Simulation summary

formula	space group	theory	remark	result
δ-tungsten mononitride	-	PBE	-	cell volume 20.67 Å³; number of formula units Z 1
WV₃Ti₂	R3̄m	HSE12s	doubtful: it relaxed to a cell whose proportions differ from the given one's by over 8%	cell volume (hexagonal axes) 271.5 Å³; number of atoms in the cell 18; volume per atom 15.08 Å³
Au₂LaCa₂	P4/mbm	PBEsol	-	cell volume (Z = 2) 268.7 Å³
Zn₄Ni₅Ir	P4/mmm	MACE-MPA-0 (machine-learned potential)	-	cell volume (Z = 1) 121.8 Å³
Al₄InAs₄Sb	Cm	HSE06	-	cell volume 503.3 Å³; number of atoms in the cell 20; volume per atom 25.17 Å³
Ga2AlBi3	P63mc	PBE	-	cell volume 401.5 Å³; number of formula units Z 2
Hf3ReRh2	P4/mmm	r2SCAN	-	cell volume 103.2 Å³; number of formula units Z 1; volume per atom 17.20 Å³
GaZnCsF₆	P312	SevenNet-l3i5 (machine-learned potential)	-	cell volume 164.6 Å³; number of formula units Z 1
InZr4Cu	P4/mmm	PBEsol	-	cell volume (Z = 1) 121.7 Å³
potassium hexafluorostannate	Fm3̄m	PBEsol	-	cell volume (36 atoms) 607.8 Å³; volume per atom 16.88 Å³
zinc-blende SiGe	-	MS2	-	cell volume 171.2 Å³; number of formula units Z 4
Au₂CuAg₅	Pmm2	EAM (force field)	-	cell volume 131.3 Å³; number of atoms in the cell 8
indium monotelluride	C2/m	PET-OMAD-S+D3(BJ) (machine-learned potential)	doubtful: it relaxed to a cell whose proportions differ from the given one's by over 8%	cell volume (8 atoms) 221.0 Å³
TaMo5HTe8	P-1	r2SCAN	-	cell volume 749.4 Å³; number of atoms in the cell 30; volume per atom 24.98 Å³
germanium nitride	I4̄3d	PBEsol	-	cell volume 319.7 Å³; number of atoms in the cell 28
Sn₄Ag₃Cs₇	P4̄3m	PBE	-	cell volume 818.4 Å³; number of formula units Z 1; volume per atom 58.46 Å³
Ni₄RuTa	F4̄3m	HSE06	doubtful	cell volume 291.1 Å³; number of atoms in the cell 24; volume per atom 12.13 Å³
orthorhombic copper zinc silicon sulfide	-	r2SCAN-L	-	cell volume (Z = 2) 288.5 Å³
PbZnLa₂Si₂	Imm2	MACE-MPA-0 (machine-learned potential)	doubtful: it relaxed to a cell whose proportions differ from the given one's by over 8%	cell volume 298.5 Å³; number of formula units Z 2; volume per atom 24.88 Å³
In₄Sr	I4/mmm	SevenNet-0 (machine-learned potential)	-	cell volume (10 atoms) 302.4 Å³
Mo₄Se₇S	R3m	HSE06+D3	-	cell volume (hexagonal axes) 715.4 Å³; number of formula units Z 3; volume per atom 19.87 Å³
zinc-blende aluminum nitride	-	PET-MAD-S 1.6+D3(BJ) (machine-learned potential)	-	cell volume (Z = 4) 82.63 Å³
Si2O4Se	R-3m	r2SCAN	-	cell volume (hexagonal axes) 2347 Å³; number of formula units Z 18
GeSi5N8	I-4	GFN1-xTB (tight binding)	-	cell volume 298.2 Å³; number of formula units Z 2; volume per atom 10.65 Å³
Sn₂Zn₃RhLa₃	P6̄2m	PBEsol	-	cell volume 208.5 Å³; number of formula units Z 1
Hg₃Tl₂Se₃S	Cc	HSE06+D3	-	cell volume 938.2 Å³; number of formula units Z 4
PdCs₂As	Cmcm	r2SCAN+rVV10	-	cell volume 532.6 Å³; number of atoms in the cell 16; volume per atom 33.29 Å³
Al₃BeHfSc	R3̄m	r2SCAN	-	cell volume (hexagonal axes, Z = 6) 590.4 Å³; volume per atom 16.40 Å³
Ga₃AsSb₂	P3m1	CHGNet 0.3.0 (machine-learned potential)	-	cell volume 166.0 Å³; number of atoms in the cell 6
HgCdS₂	Cm	AM05	-	cell volume 407.7 Å³; number of formula units Z 4
Pb2SnSTe2	P3m1	r2SCAN	-	cell volume 188.2 Å³; number of atoms in the cell 6
Ga₄In₃AuBa₂	P4̄m2	r2SCAN	-	cell volume 253.2 Å³; number of formula units Z 1